First-principles data

* Nb9Te8 (space group P1): r²SCAN elastic shear modulus 31.1 GPa, Young's modulus of elasticity 77.1 GPa, Poisson's ratio (μ) 0.24, calculated density 7.48 g/cm^3, bulk modulus 46.8 GPa